Simulation summary

When Y6Rh5In (Immm) is calculated with r2SCAN, the number of electrons in occupied 4d states per Y atom is 2.0, the Y 4d-band center vs. EF (occupied states) is -2.39 eV, the number of electrons in occupied 4d states per Rh atom is 8.4, the Rh 4d-band center vs. EF (occupied states) is -2.37 eV, the number of electrons in occupied 5s states per In atom is 1.2 and the In 5s-band center vs. EF (occupied states) is -6.12 eV.